## CsGd₂CuSe₃S in Cmcm
r2SCAN+rVV10 results
M_tot: 0.00 μB per formula unit

## PuGe3 in Pm-3m
r2SCAN results
remark: not the ground state
M_tot: 5.02 μB per formula unit